Simulation summary

## DyAg2In (110) (Fm-3m), 4.9 Å thin film
DFT (PBEsol) results
surface energy γ: 0.92 J/m²

## RbSrVBr6 (P-31c)
r2SCAN+U+rVV10 results
depth of the opposite-spin VBM below the overall VBM: 0.43 eV
opposite-spin conduction band edge above the CBM: 1.26 eV

## Cs2NiFeO4 (R-3)
the RPA on the spins' coupling (on r2SCAN+U's orbitals) results
E_AFM − E_FM (RPA): -370 meV per magnetic atom

## C20H16Br4InS8Se8 (P-1)
r2SCAN+D4 results
average volume per atom: 16.2 Å^3/atom

## Li2GeSe3 (Imm2), (001) biaxial strain, ε_∥ = +2%, ε_⊥ = 0
HSE06 hybrid DFT results
lowest zone-center optical phonon frequency (negative if imaginary): 58.37 cm⁻¹

## Ag3Sn4 (R-3m), fixed Ag3Al4 cell
DFT (PBEsol) results
mean nearest-neighbor separation: 2.685 angstrom
⟨d_NN⟩ (Sn site, 12-fold coordination): 2.883 angstrom

## Zr3SiO8 (I-42m)
r2SCAN shifted to the HSE06 gap results
long-wavelength refractive index: 2.06
high-frequency dielectric constant: 4.23
589 nm refractive index: 2.09
birefringence Δn at long wavelengths: 0.057
Δn at 589 nm: 0.062
Abbe number (ν_d): 45

## Mn(H2SO4)2(HSO4)2 (P21/c)
r2SCAN+U+rVV10 results
mean atoms-in-molecules (AIM) charge on Mn: 1.68 e
mean atoms-in-molecules (AIM) charge on H: 0.68 e
mean atoms-in-molecules (AIM) charge on S: 4.08 e
mean atoms-in-molecules (AIM) charge on O: -1.38 e

## SrY2S4 (Pnma), T = 600 K
r2SCAN meta-GGA results
lattice thermal conductivity along the a axis: 0.83 W m-1 K-1
κ_lat (b axis): 2.0 W m-1 K-1
lattice thermal conductivity along the c axis: 1.1 W m-1 K-1

## ZrSnSe3Te (P3m1), fixed ZrTiSe3Te cell
HSE06 hybrid DFT results
density of electronic states g(E) within roughly 0.2 eV on either side of the Fermi level: 0.174 states/eV per atom

## α-SnS (Pnma), neutral S vacancy, S-rich
r2SCAN+rVV10 results
defect formation enthalpy ΔH_f: 2.49 eV

## Mg2CoSn (P63/mmc)
r2SCAN meta-GGA results
DOS at the Fermi level (SOC included): 0.46 per eV per atom